First-principles data

Crystal; Space group; Method; Result
CaCs₂F₄; I4/mmm; r²SCAN+rVV10; cell volume (14 atoms) 292.9 Å³
O₆RuSr₂Ti; P4/mmm; GGA-PBEsol; "cell volume 117.9 Å³; number of atoms in the cell 10"